First-principles data

r²SCAN run on La2Pt2Mg (#12) finished: cell volume (10 atoms) = 239.4 Å³
PET-OMat-S (machine-learned potential) run on Mg6CdFeO8 (#123) finished: cell volume = 167.5 Å³, number of atoms in the cell = 16, volume per atom = 10.47 Å³
r²SCAN run on Y12Ni7 (#204) finished: unit cell volume = 891.1 Å³, number of formula units Z = 2
HSEsol run on Tl4SSe (#2) finished: unit cell volume = 183.6 Å³, number of formula units Z = 1
GGA-PBE run on SrCo4Zn2 (#140) finished: unit cell volume (28 atoms) = 441.6 Å³
r²SCAN run on LiAgF4 (#12) finished: cell volume (Z = 2) = 146.8 Å³, volume per atom = 12.23 Å³
GGA-PBEsol run on K3NbO8 (#121) finished: volume of the unit cell = 361.2 Å³, number of atoms in the cell = 24
r2SCAN+rVV10 run on InNbO4 (#13) finished: cell volume (Z = 2) = 143.9 Å³